First-principles data

CrIr3Ti4 [P4/mmm, #123]
functional: DFT (r2SCAN)
ε″ (interband, 0.5 eV): 61
ε″ (interband, 0.75 eV): 43
ε″ (interband, 1 eV): 35
ε″ (interband, 1.25 eV): 28
ε″ (interband, 1.5 eV): 27
ε″ (interband, 2 eV): 23

Ba4O12Sn3Y [Im-3m, #229]
functional: DFT (r2SCAN)
ε″ (interband, 0.5 eV): 1.3
ε″ (interband, 0.75 eV): 1.1
ε″ (interband, 1 eV): 0.49
ε″ (interband, 1.25 eV): 0.47
ε″ (interband, 1.5 eV): 0.47
ε″ (interband, 2 eV): 0.10